Computed values

r²SCAN+rVV10 with HSE06 band edges gives a Fm-3m PaN (111)/Fm-3m MgO (100) stack (remark: this method failed a lab check: a barrier's change between two metals on one substrate) a Schottky barrier to the conduction band of 1.72 eV and a Schottky barrier to the valence band of 4.97 eV.
DFT-r2SCAN gives Hf2VPd9 [P4/mmm] a formation enthalpy of -0.68 eV per atom.
DFT-r2SCAN predicts that CaRuGe [P4/nmm] has an average volume per atom of 20.6 Å³/atom.
AM05 gives BaMgAuSi2 [I-4m2, tetragonal] a lowest zone-centre optic mode frequency (negative when imaginary) of 78.66 cm-1.
r²SCAN+rVV10 gives Ca6Bi3O [Cc, monoclinic] an elastic shear modulus of 15 GPa and an E-modulus of 39 GPa.
DFT-r2SCAN gives Sc5SiSe5 [C2/m, monoclinic] an unscreened plasma frequency of 2.72 eV, an rms electron group velocity at EF of 5.23 ×10⁵ m/s, a ρ0λ product of 35.7 ×10⁻¹⁶ Ω m², a min. plasma freq. of 2.44 eV, a Drude plasma energy (maximum over directions) of 3.12 eV and a resistivity–mean free path product along the best axis of 28.0 ×10⁻¹⁶ Ω m².
r²SCAN+U gives Mg2FeSbO6 [R3] a Fe spin moment magnitude (with SOC) of 3.98 μ_B.
DFT-PBEsol predicts that KCdSbBrCl5 [P1] has a lattice constant a of 6.824 Å, a cell parameter along the b axis of 6.878 Å, a length of lattice vector c of 6.904 Å, a crystallographic density Dx of 3.131 g/cm3 and a mean distance to the closest neighbouring atom of 2.696 Å.
DFT-r2SCAN predicts that LaCuGaGe2 [I-4m2, tetragonal] has a magnitude of the Cu quadrupole coupling constant of 9.96 MHz, a highest ν_NQR(Cu) of 4.98 MHz, a principal EFG component Vzz at the Ga site of -0.78 ×10²¹ V/m², a quadrupole asymmetry parameter for gallium of 0.00, a magnitude of the Ga quadrupole coupling constant of 3.22 MHz and a highest ν_NQR(Ga) of 1.61 MHz.
r²SCAN with HSE06 band edges predicts that the point defect Mg_Li in LiCuCO3 [P2_1/c, monoclinic] (in the growth that favours it most) has a defect formation energy E^f for a mid-gap Fermi level of 2.21 eV.
DFT-r2SCAN predicts that half-Heusler LiZnN (at 600 K) has a median phonon MFP for thermal transport of 11 nm, a κ-weighted median phonon speed of 3.5 km s⁻¹ and a median relaxation time of heat-carrying phonons of 3.3 ps.
r²SCAN shifted to the HSE06 gap predicts that CuGa2AsS2 [I-4m2, tetragonal] has a theoretical absorption threshold measured from the band-gap energy of 0.02 eV, an E_onset (direct absorption, α = 10/μm) of 2.38 eV, a direct absorption coefficient at 589 nm of 4.6 per μm and an ideal PCE at 0.5 μm absorber thickness (direct transitions only) of 31.5 %.